Formula	Symmetry	Method	Result
Sr9PN5	Cm	r2SCAN meta-GGA	unit cell volume 700.5 Å³; number of formula units Z 2
InCu6	No. 156	r2SCAN meta-GGA	unit cell volume (77 atoms) 1005 Å³; volume per atom 13.05 Å³